{"compound": "Mg6TiO8", "space_group": "Fm-3m", "system": "holes", "method": "HSE06 with spin–orbit coupling", "absolute Seebeck coefficient S(T = 900 K) at doping level N = 1e+18 cm⁻³ [μV K⁻¹]": 876, "absolute Seebeck coefficient S(T = 900 K) at doping level N = 1e+19 cm⁻³ [μV K⁻¹]": 678, "absolute Seebeck coefficient S(T = 900 K) at doping level N = 1e+20 cm⁻³ [μV K⁻¹]": 479, "absolute Seebeck coefficient S(T = 900 K) at doping level N = 1e+21 cm⁻³ [μV K⁻¹]": 280}
{"compound": "Cu1 Pt1 Y1", "space_group": "P-6m2, #187", "method": "DFT (r2SCAN)", "DOS at EF [per eV per atom]": 0.57}
{"compound": "Ba3Ho2Cu2PtO10", "space_group": "C2/m", "method": "DFT (r2SCAN)", "shear modulus of elasticity [GPa]": 56.9, "tensile modulus [GPa]": 147, "transverse contraction ratio": 0.29, "mass density [g/cm3]": 7.92, "bulk modulus B [GPa]": 117, "AU": 0.37}
{"compound": "F6 Mo1 Zn1", "space_group": "P-31c, #163", "method": "r2SCAN+U", "mean Mo spin magnetic moment including the spin polarization it induces [μB]": 2}
{"compound": "Cl6 Hg3 Pa1 Te2", "space_group": "P2_1/c, #14", "method": "r2SCAN+rVV10", "atomic volume [Å³ per atom]": 31}
{"compound": "As1 Ba1 Zr1", "space_group": "P4/nmm, #129", "method": "r2SCAN+rVV10", "absolute value of eQV_zz/h at the zirconium nucleus [MHz]": 8.04, "position of the highest-frequency peak in the zirconium NQR spectrum [MHz]": 2.41, "principal EFG component Vzz at the As site [×10²¹ V/m²]": 2.75, "asymmetry parameter η of the As EFG tensor": 0.10, "position of the highest-frequency peak in the arsenic NQR spectrum [MHz]": 10.3}
{"compound": "Ba1 Cr2 Fe1 O8", "space_group": "P-1, #2", "method": "hybrid DFT (HSE06)", "computed band gap Eg [eV]": 1.6}
{"compound": "Al3 Ga1 Mn1", "space_group": "Imma, #74", "method": "DFT (r2SCAN)", "atomic volume [Å³ per atom]": 16}
{"compound": "bulk 2H-molybdenum disulfide", "system": "interstitial C diffusion, q = 0", "method": "hybrid DFT (HSE06)", "E_mig within the (0 0 1) plane [eV]": 2.10}
{"compound": "Mg2Cu4Zn3", "space_group": "C2/m", "method": "DFT (r2SCAN)", "L*": 80, "a* coordinate in CIELAB color space": 4, "color parameter b*": -3, "CIELAB chroma C*": 5}
{"compound": "F4 K2 O2 U1", "space_group": "C2/m, #12", "method": "DFT (r2SCAN)", "energy above hull (E_hull) [meV atom⁻¹]": 28, "cohesive energy per atom [eV per atom]": 5.15, "mass density [g/cm3]": 4.74, "ΔHf (incl. SOC) [eV per atom]": -3.343}
{"compound": "Li1 O4 Rb2 V1", "space_group": "Cmc2_1, #36", "system": "H at an interstitial site (H_{i})", "method": "r2SCAN, against HSE06's band edges", "position of the defect's donor level below E_CBM [eV]": 1.82, "ionization energy of the deepest defect level, measured from the nearer band edge [eV]": 1.82, "acceptor transition level relative to the valence band maximum [eV]": 4.25, "ΔE_form(H_i, q = +1, EF = E_VBM) for a H2 gas reservoir [eV]": -1.60}